First-principles data

## Co2AlGe (Fm-3m)
r2SCAN results
volume of the conventional unit cell (Z = 4): 184.0 Å³

## trigonal Si9C7 (No. 156)
r²SCAN+rVV10 results
volume of the conventional unit cell (Z = 1): 180.0 Å³

## MgZn2HgSTe3 (Pm)
PET-OMat-S (machine-learned potential) results
volume of the conventional unit cell (8 atoms): 239.2 Å³

## hexagonal intermetallic GdMgAu2 (No. 194)
PBE results
volume of the conventional unit cell: 176.0 Å³
number of formula units Z: 2

## rhombohedral GaFe3Mn4La6SrO24 (No. 146)
HSE06 results
volume of the conventional unit cell (hexagonal axes, Z = 3): 1360 Å³
volume per atom: 11.62 Å³

## mohite (dicopper tin trisulfide)
r2SCAN results
volume of the conventional unit cell: 480.2 Å³
number of atoms in the cell: 24
volume per atom: 20.01 Å³

## monoclinic Al4TeSe2S (No. 8)
PBE results
volume of the conventional unit cell (16 atoms): 402.4 Å³

## tetragonal intermetallic WFePt2 (No. 139)
MACE-MPA-0 (machine-learned potential) results
volume of the conventional unit cell (Z = 2): 116.9 Å³

## tetragonal intermetallic ScRhPtSn (No. 119)
r2SCAN results
volume of the conventional unit cell: 134.9 Å³
number of formula units Z: 2
volume per atom: 16.86 Å³

## rhombohedral Sn2Se3 (tin sesquiselenide) (No. 167)
r2SCAN results
volume of the conventional unit cell (hexagonal axes, Z = 6): 834.8 Å³

## monoclinic Li3Fe2O5 (lithium iron oxide) (No. 9)
r²SCAN+U results
volume of the conventional unit cell: 346.8 Å³
number of formula units Z: 4

## hexagonal CaLa3AlS7 (calcium lanthanum aluminum sulfide) (No. 173)
HSE06 results
volume of the conventional unit cell (Z = 2): 575.3 Å³

## monoclinic Y2Te4O11 (No. 15)
HSE06 results
volume of the conventional unit cell (68 atoms): 998.9 Å³

## cubic Zr12In2BiSb (zirconium indium bismuth antimonide) (No. 202)
r2SCAN results
volume of the conventional unit cell (64 atoms): 1448 Å³
volume per atom: 22.63 Å³

## Ba2FeS4 (P-1)
r²SCAN+rVV10 results
volume of the conventional unit cell (28 atoms): 745.6 Å³
volume per atom: 26.63 Å³

## NbCuIn2 (P4/mmm)
OFR2 results
volume of the conventional unit cell: 70.59 Å³
number of formula units Z: 1

## RuAl7 (P2/m)
HSEsol+SOC results
volume of the conventional unit cell: 120.9 Å³
number of formula units Z: 1
volume per atom: 15.12 Å³

## rhombohedral BaMn2HfO6 (barium manganese hafnium oxide) (No. 146)
PET-OMat-S (machine-learned potential) results
volume of the conventional unit cell (hexagonal axes): 388.7 Å³
number of atoms in the cell: 30

## hexagonal MoReSe4 (molybdenum rhenium selenide) (No. 187)
rev-vdW-DF2 results
volume of the conventional unit cell: 121.6 Å³
number of formula units Z: 1

## orthorhombic Ba8Sn4S15 (barium tin sulfide) (No. 29)
r²SCAN+rVV10 results
volume of the conventional unit cell: 6210 Å³
number of formula units Z: 8

## tetragonal intermetallic Mo6IrPt (No. 123)
LDA results
volume of the conventional unit cell: 118.1 Å³
number of atoms in the cell: 8

## ZrSiSe (P4/nmm)
PBE results
volume of the conventional unit cell: 112.0 Å³
number of formula units Z: 2

## cubic potassium bismuthide
PBEsol results
volume of the conventional unit cell: 622.8 Å³
number of formula units Z: 4

## rhombohedral Al2ScCNO (No. 166)
SevenNet-l3i5+D3(BJ) (machine-learned potential) results
volume of the conventional unit cell (hexagonal axes): 397.1 Å³
number of atoms in the cell: 36